Computed values

rhombohedral Sb (space group R-3m) | DFT-PBEsol | unit cell volume (hexagonal axes, 6 atoms) 179.2 Å³
SnZrO4 (space group C2/c) | r2SCAN+rVV10 | unit cell volume 273.1 Å³ | number of atoms in the cell 24 | volume per atom 11.38 Å³
Sn2InPtBa (space group Imm2) | vdW-DF3-opt1 | unit cell volume 266.0 Å³ | number of atoms in the cell 10
VMoC2 (space group P-3m1) | revPBE | unit cell volume (4 atoms) 40.35 Å³
FeGeAs2 (space group I-42d) | DFT-PBE | unit cell volume 354.1 Å³ | number of atoms in the cell 16 | volume per atom 22.13 Å³
moncheite (platinum ditelluride) | rev-vdW-DF2 | unit cell volume (3 atoms) 75.27 Å³ | volume per atom 25.09 Å³
ordered In0.75Ga0.25N (space group P63mc) | GFN1-xTB (tight binding) | unit cell volume 257.2 Å³ | number of atoms in the cell 16
SnCaBa (space group Pnma) | DFT (LDA) | unit cell volume (Z = 4) 422.4 Å³
TlICl (space group P4/nmm) | r2SCAN+rVV10 | unit cell volume 413.3 Å³ | number of formula units Z 4
HgLi3 (space group I-43m) | DFT-r2SCAN | unit cell volume (Z = 8) 572.2 Å³ | volume per atom 17.88 Å³
SnCdBr4 (space group C2/m) | rVV10 | unit cell volume 383.4 Å³ | number of atoms in the cell 12
CuPdScY (space group F-43m) | HISS | unit cell volume 314.2 Å³ | number of atoms in the cell 16
Au4In3Sb (space group Fmmm) | MACE-MPA-0 (machine-learned potential) | unit cell volume (32 atoms) 763.3 Å³ | volume per atom 23.85 Å³
Ga2CuNi5 (space group R-3m) | DFT-r2SCAN | unit cell volume (hexagonal axes) 268.8 Å³ | number of atoms in the cell 24
MoTaC2 (space group P3m1) | DFT-HSE06 | unit cell volume (Z = 2) 99.27 Å³ | volume per atom 12.41 Å³
BiRb2CsO4 (space group Pmn21) | r2SCAN+rVV10 | unit cell volume (Z = 2) 375.2 Å³